We ran DFT-PBEsol on Ti2Ta2Mn in Fmmm, no. 69 and found that its unit cell volume (20 atoms) is 311.1 Å³.

We ran PET-OMat-S (machine-learned potential) on Ni3Ga2In in P4/mmm and found that its unit-cell volume is 80.75 Å³, its number of atoms in the cell is 6 and its volume per atom is 13.46 Å³.

When Ni2ZrGe2 in I4/mmm is calculated with DFT-PBEsol, the unit cell volume is 144.3 Å³ and the number of formula units Z is 2.

When MnFe3Si4 in R3, no. 146 is calculated with DFT-r2SCAN, the unit cell volume (hexagonal axes, Z = 3) is 266.9 Å³ and the volume per atom is 11.12 Å³.

When Mo3Ag in P2/m, no. 10 is calculated with PET-MAD-S 1.6 (machine-learned potential), the volume of the unit cell is 127.9 Å³, the number of atoms in the cell is 8 and the volume per atom is 15.99 Å³.

We ran DFT-r2SCAN on Ta5Ni2 in I4/mmm and found that its volume of the unit cell (14 atoms) is 222.5 Å³ and its volume per atom is 15.89 Å³.

When Ba7Sr6Hg(O2)14 in P-1, no. 2 is calculated with DFT-r2SCAN, the cell volume is 665.7 Å³, the number of formula units Z is 1 and the volume per atom is 15.85 Å³.

We ran DFT-PBE on YAl2Ge2 in P-3m1, no. 164 and found that its unit cell volume (5 atoms) is 105.3 Å³.

When InRuO3 in P31c, no. 159 is calculated with DFT-r2SCAN, the volume of the unit cell is 233.4 Å³ and the number of atoms in the cell is 20.

When ordered WS1.75Se0.25 in Cm, no. 8 is calculated with PET-MAD-S 1.6+D3(BJ) (machine-learned potential), the volume of the unit cell is 440.4 Å³, the number of atoms in the cell is 24 and the volume per atom is 18.35 Å³.

When Nb2Ir3Zn in P4/mmm, no. 123 is calculated with DFT-PBEsol, the unit cell volume is 89.52 Å³ and the number of atoms in the cell is 6.

We ran r2SCAN+rVV10 on Hg4CdSe4S in I-4m2 and found that its cell volume V (20 atoms) is 563.4 Å³.

When CrWS4 in P-6m2, no. 187 is calculated with r2SCAN+rVV10, the volume of the conventional unit cell is 105.7 Å³ and the number of atoms in the cell is 6.

We ran DFT-PBEsol on rock-salt lead monoselenide in Fm-3m, no. 225 and found that its unit cell volume is 226.7 Å³ and its number of atoms in the cell is 8.

We ran AM05 on Ta4W in R-3m, no. 166 and found that its volume of the unit cell (hexagonal axes) is 257.1 Å³, its number of atoms in the cell is 15 and its volume per atom is 17.14 Å³.

When NbV2O6 in P4_2/mnm, no. 136 is calculated with DFT-r2SCAN, the volume of the unit cell (18 atoms) is 189.4 Å³.

We ran DFT-r2SCAN on MgZrAu2 in P4/mmm, no. 123 and found that its conventional cell volume is 74.52 Å³ and its number of formula units Z is 1.

When NaBC in P-6m2, no. 187 is calculated with DFT-PBEsol, the volume of the conventional unit cell is 28.41 Å³, the number of atoms in the cell is 3 and the volume per atom is 9.470 Å³.

When Ti3MoPd2 in P-3m1 is calculated with DFT-r2SCAN, the volume of the unit cell is 186.5 Å³ and the number of formula units Z is 2.

We ran DFT-PBEsol on CoSi in Fm-3m and found that its unit cell volume is 98.79 Å³ and its number of atoms in the cell is 8.

We ran r2SCAN+rVV10 on SnC2N2Te2 in P-1, no. 2 and found that its unit cell volume (Z = 2) is 336.3 Å³.

We ran DFT-r2SCAN on magnesium thioindate in P4_122, no. 91 and found that its conventional cell volume (28 atoms) is 623.3 Å³ and its volume per atom is 22.26 Å³.

We ran DFT-r2SCAN on La2HgO4 in P-3m1, no. 164 and found that its unit cell volume is 131.2 Å³ and its number of atoms in the cell is 7.

When ordered Cd0.25Hg0.75Se0.25Te0.75 in Cm, no. 8 is calculated with Stillinger-Weber (force field), the unit cell volume is 515.5 Å³, the number of atoms in the cell is 16 and the volume per atom is 32.22 Å³.

When WHf3Se5Te3 in P3m1, no. 156 is calculated with rVV10, the cell volume (12 atoms) is 317.8 Å³ and the volume per atom is 26.48 Å³.

We ran DFT-r2SCAN on YNi2B2 in C2/c, no. 15 and found that its unit cell volume is 240.4 Å³ and its number of atoms in the cell is 20.

We ran DFT-r2SCAN on hexagonal diamond elemental tin in P6_3/mmc, no. 194 and found that its conventional cell volume is 141.4 Å³ and its number of atoms in the cell is 4.

We ran WC on trigonal BaSi2 in P-3m1 and found that its unit-cell volume is 73.91 Å³ and its number of atoms in the cell is 3.

When Ba2CuO2F2 in I4/mmm, no. 139 is calculated with DFT-r2SCAN, the cell volume V is 235.2 Å³ and the number of formula units Z is 2.

When α-silver gallate is calculated with vdW-DF-C09, the cell volume V (hexagonal axes) is 145.8 Å³ and the number of atoms in the cell is 12.

We ran PBE+U on Li2FeAs2O7 in P-1 and found that its unit cell volume (24 atoms) is 318.0 Å³.

When MgHg6Te7 in R3m, no. 160 is calculated with DFT (LDA), the volume of the conventional unit cell (hexagonal axes, 42 atoms) is 1405 Å³.